First-principles data

FeNaO₂ in I4̄2d, #122 was studied in r2SCAN, with a whole hole, where its cross-section at the first peak of the O K edge with a whole hole equals 0.618 Mb, its first peak of the O K edge with a whole hole equals 531.9 eV, its first inflection of the O K edge with a whole hole equals 530.1 eV and its tallest peak of the O K edge with a whole hole equals 535.4 eV.